Computed values

## monoclinic RbTlTeO₃ in P2₁/c, No. 14
r²SCAN+rVV10 results
formation energy: -1.33 eV per atom

## rhombohedral MgZnSe₂ in R3m, No. 160
LAK results
formation energy: -1.16 eV per atom